ZrNbPd12Sb2 (I4/mmm) by PET-OMat-S (machine-learned potential) -> unit-cell volume (32 atoms) 523.7 Å³
ZrSiO4 (I41/amd) by DFT-LDA -> conventional cell volume 256.0 Å³, number of formula units Z 4
B27-TiB by PET-OMAD-S (machine-learned potential) -> unit cell volume 83.23 Å³, number of formula units Z 4, volume per atom 10.40 Å³
Y3BiTe2 (Immm) by DFT (r2SCAN) -> conventional cell volume 360.8 Å³, number of atoms in the cell 12, volume per atom 30.07 Å³
BeIn2SiN4 (I-42m) by MS2 -> unit-cell volume (Z = 2) 185.6 Å³
Mg2ZrPt3 (P4/mmm) by hybrid DFT (HSE06) -> conventional cell volume (6 atoms) 97.80 Å³
WB4 (P63/mmc) by DFT (PBE) -> unit cell volume 83.20 Å³, number of atoms in the cell 10
Mn2PtNi9 (P4/mmm) by DFT (PBE) -> volume of the unit cell 140.3 Å³, number of atoms in the cell 12
Ge4SeS3 (P-1) by DFT (r2SCAN) -> volume of the conventional unit cell 365.1 Å³, number of formula units Z 2, volume per atom 22.82 Å³
Mn4NiRhAlGe (Pmm2) by DFT (r2SCAN) -> conventional cell volume 107.4 Å³, number of formula units Z 1
WTeMo2O12 (P4) by DFT (PBEsol) -> volume of the unit cell (Z = 1) 211.4 Å³
Tl2CoF4 (I4/mmm) by DFT (r2SCAN) -> volume of the unit cell (14 atoms) 234.8 Å³